DFT results

| crystal | space group | method | result |
|---|---|---|---|
| WMoO6 | P21 | r2SCAN+U | unit cell volume 211.5 Å³; number of formula units Z 2 |
| wurtzite-derived cadmium germanium nitride | - | r²SCAN | unit cell volume (Z = 4) 209.9 Å³ |
| TcPt$_2$ | Immm | r²SCAN | unit cell volume 88.62 Å³; number of atoms in the cell 6 |
| L12 PdCu$_3$ | Pm-3m | r²SCAN | unit cell volume (4 atoms) 50.04 Å³; volume per atom 12.51 Å³ |
| HfTa$_3$C$_2$N$_2$ | P3m1 | r²SCAN | unit cell volume (Z = 1) 92.60 Å³ |
| Ta3Pd | Cmmm | r²SCAN | unit cell volume (Z = 2) 136.7 Å³ |
| Au3Li | Pm-3m | PET-OMAD-S (machine-learned potential) | unit cell volume (Z = 1) 63.10 Å³; volume per atom 15.77 Å³ |
| Ta$_2$Co$_5$NiAl$_4$ | I4/mmm | r²SCAN | unit cell volume 292.2 Å³; number of formula units Z 2 |
| epsilon-molybdic anhydride | - | r2SCAN+rVV10 | unit cell volume 98.80 Å³; number of formula units Z 2 |
| AlCl3 | C2/m | PBE+D3 | unit cell volume (Z = 4) 359.5 Å³ |
| Ca$_6$PN$_2$I$_3$ | C2/m | r2SCAN+rVV10 | unit cell volume 589.4 Å³; number of atoms in the cell 24 |
| Mn$_2$Co$_2$CuSb$_2$ | P-4m2 | r²SCAN | unit cell volume 109.7 Å³; number of atoms in the cell 7 |
| Pd$_4$Au$_3$Sn$_2$ | C2/m | GGA-PBEsol | unit cell volume (18 atoms) 298.1 Å³ |
| wurtsalt ZnZrN2 | P3m1 | r²SCAN | unit cell volume 49.12 Å³; number of formula units Z 1 |
| SiGe$_7$ | P-43m | GGA-PBEsol | unit cell volume 180.6 Å³; number of atoms in the cell 8 |
| La$_3$TiBi$_5$ | P6$_3$/mcm | GGA-PBE | unit cell volume 544.1 Å³; number of atoms in the cell 18 |
| CaLa2Au | P4mm | r²SCAN | unit cell volume 129.4 Å³; number of formula units Z 1 |
| ZrZnAl$_6$ | P4/mmm | r²SCAN | unit cell volume 132.5 Å³; number of formula units Z 1 |
| In$_3$AlP$_4$ | I-42m | r2SCAN+D4 | unit cell volume 385.0 Å³; number of formula units Z 2 |
| FrCuBr$_2$ | P4$_2$/m | r2SCAN+rVV10 | unit cell volume (Z = 2) 359.4 Å³; volume per atom 44.92 Å³ |
| Pb$_2$TiO$_3$F$_2$ | P4/nmm | GGA-PBEsol | unit cell volume 225.5 Å³; number of formula units Z 2 |
| InNbO$_4$ (indium orthoniobate) | Cmmm | GGA-PBEsol | unit cell volume 148.0 Å³; number of formula units Z 2; volume per atom 12.33 Å³ |
| Al$_3$BC$_3$ | P6$_3$/mmc | r²SCAN | unit cell volume (14 atoms) 159.0 Å³ |
| InGa$_3$Se$_4$ | Cm | PBE+D3(BJ) | unit cell volume 410.8 Å³; number of formula units Z 2; volume per atom 25.68 Å³ |
| NaBiSe$_2$ | R3m | GGA-PBEsol | unit cell volume (hexagonal axes) 321.8 Å³; number of atoms in the cell 12; volume per atom 26.82 Å³ |
| In$_2$Au$_4$BiSb | Amm2 | r²SCAN | unit cell volume 717.6 Å³; number of atoms in the cell 32 |
| RbF | R3m | GGA-PBEsol | unit cell volume (hexagonal axes) 263.9 Å³; number of atoms in the cell 12 |
| Mg$_2$RuGa$_3$ | R-3m | r²SCAN | unit cell volume (hexagonal axes) 294.8 Å³; number of formula units Z 3 |
| YHf$_2$Zn$_6$ | P6/mmm | r²SCAN | unit cell volume (9 atoms) 157.0 Å³; volume per atom 17.44 Å³ |
| LuZrPSe | R3m | PET-MAD-S 1.6 (machine-learned potential) | unit cell volume (hexagonal axes) 247.1 Å³; number of formula units Z 3 |
| TiNbN$_2$ | P4/mmm | LDA | unit cell volume (Z = 1) 39.10 Å³; volume per atom 9.776 Å³ |
| YAgS2 | P-3m1 | GGA-PBEsol | unit cell volume (Z = 1) 81.85 Å³ |